monoclinic KFe2I8 (C2/m, #12) was studied in r²SCAN+U+rVV10, where its sizes of spin moments (with spin-orbit coupling, Fe) equals 3.75 μB.